compound  space group  theory  result
A15 Nb3Al  Pm-3n  AM05  volume per atom 16.9 A^3/atom
Li$_{2}$MnS$_{2}$  Ibam  r²SCAN  electron DOS effective mass 5.3 mₑ; effective density of states for electrons at T = 300 K 3.1e+20 cm⁻³; spacing of the two lowest conduction bands in the spin channel of the CBM 0.06 eV; effective mass of a hole (m*$_{h}$) 2.9 mₑ; valence band DOS mass 5.5 mₑ; effective density of states in the valence band at 300 K 3.2e+20 cm⁻³
ordered CaMg$_{0.75}$Zn$_{0.25}$  P4/mmm  r²SCAN  ρλ figure of merit along the worst transport axis 12.9 ×10⁻¹⁶ Ω m²
As$_{2}$GeO$_{5}$  Pnma  r2SCAN+rVV10  formation energy per atom -1.27 eV per atom
Hf$_{2}$MnNi$_{9}$  P4/mmm  r²SCAN  formation energy per atom -0.36 eV per atom
BiMg$_{2}$Pd$_{4}$Sb  R-3m  r²SCAN  real part of the dielectric function at 633 nm 3.9; imaginary relative permittivity (2nk) at 633 nm 18
CaSe$_{5}$Ti$_{2}$  C2  r2SCAN+rVV10  D(E) averaged from about 0.4 eV below to about 0.4 eV above E$_{F}$ 0.177 states/eV per atom
I4/mcm Mo5Si3(100) on P43212 Y2Ge2O7(001)  -  r2SCAN+rVV10  d$_{min}$ (film–substrate) 1.80 angstrom